Computed values

1. Na(NH$_{3}$)$_{2}$NH$_{2}$ [C222$_{1}$, No. 20]: r²SCAN+rVV10 conduction-band effective mass along b 0.40 m0, electron effective mass along a 0.48 m0, m$_{e}$* along c 0.53 m0